Computed values

monoclinic Mg7Ga3 [#12] by r2SCAN meta-GGA (remark: metallic, and in good metals electrons carry most of the heat) -> ratio of bulk modulus to shear modulus 2.38, P-wave velocity V_P 4.83 km/s, transverse sound velocity 2.51 km/s, mean acoustic wave velocity 2.80 km/s, θ_D 308 K, lower limit of lattice thermal conductivity 0.74 W/m·K
triclinic Y2Be2(BO3)3(OH)·H2O [#1] by r2SCAN+rVV10 -> mean atomic volume 9.7 Å³/atom
ErNi2P2 [I4/mmm] by r2SCAN meta-GGA -> ω_p (E ∥ a) 4.1 eV, Drude plasma energy ħω_p in the c direction 4.7 eV
tetragonal InGaN2 [#122] by r2SCAN meta-GGA -> energy separation between the two highest valence bands 0.00 eV